Computed values

Q: What does r2SCAN+rVV10 give for TlAsS₂ (R3̄)?
A: The magnetic moment is 0.00 μB/formula unit.

Task: estimate the PBE+U result for GdAl₃C₃ (P6₃/mmc).
Answer: magnetic moment 7.01 μB/formula unit

Q: What does r2SCAN+rVV10 give for CsIn₅(TeO₃)₄Br₈ (P1)?
A: The net magnetic moment is 0.00 μB per formula unit.

Q: What does r2SCAN+rVV10 give for Cd2In2Te5 (C2)?
A: The net moment is 0.00 μB/formula unit.

Task: estimate the r2SCAN+rVV10 result for Sr2SiAs2F2 (P-4m2).
Answer: net magnetic moment 0.00 μB per formula unit

Task: estimate the r2SCAN+rVV10 result for RbAuC₈ (P3m1).
Answer: net magnetic moment 0.00 μB per formula unit

Q: What does r2SCAN+rVV10 give for CaPd₃O₇ (R3̄)?
A: The total magnetic moment is 0.00 μB/formula unit.

Q: What does r2SCAN meta-GGA give for BiHg₂F₅ (Cm)?
A: The magnetic moment is 0.00 μB per formula unit.

Task: estimate the r2SCAN meta-GGA result for LaNpN3 (Imma).
Answer: magnetic moment per formula unit 0.00 μB

Q: What does r2SCAN+D4 give for GaTiTeSe₂Cl (P3̄m1)?
A: The net magnetic moment is 0.00 μB per formula unit.

Q: What does r2SCAN meta-GGA give for FePd₈CuNi (Cm) (remark: another spin order may be lower)?
A: The net magnetisation per formula unit is 6.82 μ_B.

Task: estimate the HSEsol result for pyrite-type CdS2 (Pa-3).
Answer: net moment 0.00 μB/formula unit

Task: estimate the r2SCAN meta-GGA result for Ba₂BN₂H₃ (P3m1).
Answer: magnetic moment 0.00 μB per formula unit

Task: estimate the DFT (PBE) result for La₂MgSnO₆ (P2₁/c).
Answer: magnetic moment per formula unit 0.00 μB

Task: estimate the MVS result for PrIrPt (Imma) (remark: another spin order may be lower).
Answer: magnetic moment 2.25 μB per formula unit

Q: What does r2SCAN meta-GGA give for InMo3Se6 (P-62m)?
A: The total spin moment is 0.00 μB/formula unit.

Task: estimate the r2SCAN+rVV10 result for Ga₂SeS (P2/m).
Answer: total spin moment 0.00 μB/formula unit

Q: What does r2SCAN meta-GGA give for Lu2Mn3Fe (R-3m) (remark: other calculations of this phase find no net moment)?
A: The magnetic moment is 11.62 μB/formula unit.

Q: What does r2SCAN meta-GGA give for RbLiCu2(SO4)2(OH)·H2O (Cm)?
A: The net moment per formula unit is 1.00 μB.

Task: estimate the r2SCAN meta-GGA result for Ba₆ZrO₈ (Fm3̄m).
Answer: magnetic moment 0.00 μB per formula unit

Task: estimate the DFT (PBEsol) result for Fe₃Rh (R3̄m).
Answer: total magnetic moment per formula unit 8.26 μB

Task: estimate the r2SCAN meta-GGA result for LuAlB4 (Pbam).
Answer: total spin moment per formula unit 0.00 μB

Task: estimate the DFT (PBE) result for Ni₇Cu₆Ge₂ (Fd3̄m).
Answer: total magnetic moment 0.00 μB/formula unit

Task: estimate the r2SCAN meta-GGA result for He₂Ba₂CuScO₄ (P4/mmm).
Answer: net moment per formula unit 0.00 μB